{"formula": "GdO4V", "sg": "I4_1/amd, tetragonal", "xc": "Boltzmann equation in the hybrid HSE06", "remark": "without scattering by spins", "ratio of the best direction's lattice thermal conductivity to the worst's at 300 K by the Boltzmann equation in HSE06": 1.26, "lattice thermal conductivity in its worst direction at 300 K by the Boltzmann equation in HSE06 [W/(m K)]": 7.07, "mean lattice thermal conductivity in HSE06 at 300 K [W/(m K)]": 7.69, "measured": "thermal conductivity 10.1 W/(m K) (zircon type, along a)"}